Computed values

Compound	Symmetry	Theory	Result
UEuLiF8	I-4	hybrid DFT (HSE06)	sizes of the largest moments within atomic spheres (Eu) 5.88 μB; sizes of the largest moments within atomic spheres (U) 1.68 μB
Ta2FeK3O9	P-3m1	hybrid DFT (HSE06)	sizes of the largest moments within atomic spheres (Fe) 4.07 μB; sizes of the largest moments within atomic spheres (O) 0.38 μB
RhNi2Se4	Imma	hybrid DFT (HSE06)	sizes of the largest moments within atomic spheres (Ni) 1.10 μB
MnSnP2O8	P2_1/m	hybrid DFT (HSE06)	sizes of the largest moments within atomic spheres (Mn) 4.18 μB